TiZn [P4/mmm, tetragonal] / WC / cell volume V: 29.31 Å³ / number of atoms in the cell: 2 / volume per atom: 14.66 Å³